crystal & space group & case & functional & remark & isochoric heat capacity at T = 298 K from harmonic lattice dynamics (DFT-PBEsol) [J/(mol K)] & measured \\
\hline
NaPtIr2O6 & Cmmm & - & PBEsol, harmonic, at constant volume & - & 186 & - \\
TiSn3O8 & Immm & element: Ti & PBEsol, harmonic, at constant volume & - & 226 & - \\
NaPt3Ga2 & P6/mmm, #191 & element: Na & PBEsol, harmonic, at constant volume & - & 143.4 & - \\
MgSnO2F2 & Pmma, #51 & element: Sn & PBEsol, harmonic, at constant volume & - & 118.2 & - \\
Ni5Ge3 & C2/c, #15 & element: Ge & PBEsol, harmonic, at constant volume & - & 185.6 & - \\
CrTiN2 & R-3m, #166 & - & PBEsol, harmonic, at constant volume & - & 74.4 & - \\
TlScS2 & P6_3/mmc, #194 & - & PBEsol, harmonic, at constant volume & - & 93.2 & - \\
CaSm2Ni2 & R-3m & element: Ca & PBEsol, harmonic, at constant volume & - & 120.0 & - \\
ThSi2-type YSi2 & - & - & PBEsol, harmonic, at constant volume & - & 66.9 & - \\
Re3Ni & Pm-3m, #221 & element: Ni & PBEsol, harmonic, at constant volume & - & 94.8 & - \\
V3N2 & R-3c, #167 & - & PBEsol, harmonic, at constant volume & - & 90.5 & - \\
ZrFe4P2 & P4_2/mnm, #136 & - & PBEsol, harmonic, at constant volume & relaxed again to a volume 9% smaller than its try's & 149.8 & - \\
SbSiTe3 & R-3 & element: Sb & PBEsol, harmonic, at constant volume & - & 118.0 & - \\
ErCo2In & Pmma, #51 & - & PBEsol, harmonic, at constant volume & - & 95.6 & - \\
CsPaO3 & Pm-3m, #221 & - & PBEsol, harmonic, at constant volume & - & 110.0 & - \\
Au & Fm-3m, #225 & - & PBEsol, harmonic, at constant volume & - & 24.5 & heat capacity 25.6 J/(mol K) (fcc) \\
Ni7SbAs2 & I4/mmm, #139 & element: Sb & PBEsol, harmonic, at constant volume & - & 233 & - \\
monoclinic LaTaO4 & P2_1/c, #14 & - & PBEsol, harmonic, at constant volume & - & 118.2 & - \\
La2SbTe & R-3m & - & PBEsol, harmonic, at constant volume & - & 97.6 & - \\
YGa2 & P6/mmm, #191 & element: Ga & PBEsol, harmonic, at constant volume & - & 71.1 & - \\
rock-salt BaO & Fm-3m & - & PBEsol, harmonic, at constant volume & - & 47.2 & heat capacity 47.3 J/(mol K) (298.15 K) \\
La3ZnSn2 & Cmcm & element: Zn & PBEsol, harmonic, at constant volume & - & 146.4 & - \\
MgTe & Fm-3m, #225 & element: Te & PBEsol, harmonic, at constant volume & - & 48.0 & - \\